formula	symmetry	theory	remark	net magnetic moment per formula unit [μB]
SnCsI2Cl	Pmc21	r²SCAN+rVV10	-	0.00
Ba2TiRuO6	P4/mmm	rVV10	another spin order may be lower	0.80
VCdO3	Cmcm	DFT-PBEsol	other calculations of this phase find no net moment	0.99
NiFe2	P-3m1	DFT (LDA)	doubtful	4.98
Mn2NiZnC	P4/mmm	DFT-r2SCAN	-	0.00
BiYSr2O6	Fm-3m	DFT-PBE	-	0.00
CrVCSi	R3m	DFT-PBEsol	-	0.38
AlGeO3	P-31m	DFT-r2SCAN	-	0.00
rhombohedral BiAlO3	R3c	vdW-DF3-opt2	-	0.00
Ca5NiZn2	Fmmm	DFT-r2SCAN	-	0.00
Ag4Se	Pmn21	r²SCAN+rVV10	-	0.00
Ni7SrSi3	P4/nmm	DFT-r2SCAN	-	0.00
AlKH4	Pnma	DFT-r2SCAN	-	0.00
VTlRbI6	P312	r²SCAN+U+rVV10	-	0.00
LaB2O4Cl	P-1	r²SCAN+rVV10	-	0.00
AuBa2As	Cmcm	DFT-r2SCAN	-	0.00
CoBaN	Pnma	DFT-r2SCAN	-	1.8
Ru2VSi	Fm-3m	AM05	not the ground state	0.8
GeO2	F222	DFT-PBE	-	0.00
FeNO4	C2	mBEEF	-	0.00
TiGeSiO6	I212121	DFT-HSE06	-	0.00
CoCu2Al3	P4/mmm	optB88-vdW	-	0.47
SnK2I4	C2/m	DFT-r2SCAN	-	0.00
NiPtCo5Fe7	P4mm	DFT-PBEsol	another spin order may be lower	28.52